Simulation summary

With r2SCAN+U, we obtain for MgVSi2O6 (space group C2/c) an average on-site force constant of Mg of 164 N/m, an average on-site force constant of V of 249 N/m, an average on-site force constant of Si of 743 N/m and an average on-site force constant of O of 337 N/m.
With r²SCAN, we obtain for Y2Fe3 (space group Cmce) a G of 32.6 GPa, a Young's modulus of 85.3 GPa, a Poisson's coefficient ν of 0.31, a crystal density of 6.02 g/cm³, a bulk modulus B of 74.3 GPa and an elastic anisotropy (universal index) of 0.36.
With r2SCAN shifted to the HSE06 gap with spin–orbit coupling, we obtain for RbKPb2F6 (space group Amm2) a refractive index for 589 nm light polarised parallel to the a-axis of 1.70, a refractive index for 589 nm light polarised parallel to the b-axis of 1.69 and a c-axis refractive index at 589 nm of 1.67.
With r²SCAN, we obtain for the Tm5In3 (0001) surface (space group P63/mcm) a surface energy γ of 1.08 J/m2.
Calculations on Ag2CdGeSe3Te (space group Cm) (-0.8% biaxial strain in the (010) plane) with vdW-DF2 yield a volume per atom of 31.3 A^3/atom.
With r2SCAN+rVV10 with HSE06 band edges, we obtain for a CaTe(100)/cubic GeTe(100) junction a valence band lineup (film measured from the substrate) of -0.828 eV and a conduction band lineup (film measured from the substrate) of 0.915 eV.
With HISS, we obtain for the CaAuAs (11-20) surface (space group P63mc) (8.8 Å film) a computed energy band gap of 1.34 eV.
Calculations on MoSi3C4 (space group P3m1) with MS-PBEl yield an electronic DOS in a window of about ±0.2 eV centered on the Fermi energy of 0.161 states/eV per atom.
With r2SCAN+U, we obtain for AgZnNi2F8 (space group C2/m) (at 600 K) a third-order force as a percentage of the second-order force for classical thermal displacements of 30, a Γ_4ph as a percentage of Γ_total for heat-carrying phonons of 21 and an off-diagonal contribution to lattice thermal conductivity in percent of 29.
With r2SCAN+rVV10, we obtain for Y6Si2Te3Se (space group C2/m) a stiffness matrix element C46 of -9.1 GPa.
With r2SCAN+rVV10 shifted to the HSE06 gap, we obtain for GdScBr6 (space group C2) a refractive index n for 589 nm light polarised almost normal to the a–b plane of 1.95, a n (λ = 589 nm, E at 3° to a) of 2.00 and a refractive index for 589 nm light polarised parallel to the b-axis of 2.00.
With r²SCAN, we obtain for SrMg3TiN4 (space group Cm) a stiffness matrix element C44 of 60.2 GPa, a stiffness matrix element C55 of 84.0 GPa, a stiffness matrix element C66 of 75.6 GPa, a stiffness matrix element C15 of 3.4 GPa, a stiffness matrix element C25 of -0.6 GPa and a stiffness matrix element C35 of 5.0 GPa.
With HISS, we obtain for MgPd2Ga (space group P4/mmm) (remark: doubtful: it relaxed to a cell whose proportions differ from the given one's by over 8%) a wavenumber of the lowest-lying optical phonon at the Brillouin zone centre (negative if imaginary) of 76.33 cm-1.
With r²SCAN, we obtain for PtGe2/β-Ga2O3(001) a specific interfacial energy of 1.19 J/m2.
Calculations on HfFe3Co8Ga4 (space group R-3m) with r²SCAN yield a Hf-site μ_spin magnitude (incl. SOC) of 0.18 μ_B, a Fe-site μ_spin magnitude (incl. SOC) of 2.98 μ_B and a total spin moment M_spin with spin–orbit coupling (SOC) of 16.39 μB per formula unit.
With MACE-MPA-0 (machine-learned potential), we obtain for CsIBr (space group C2/m) (C2/m order with 100% unlike pairs) a volume per atom of 54.9 A^3/atom.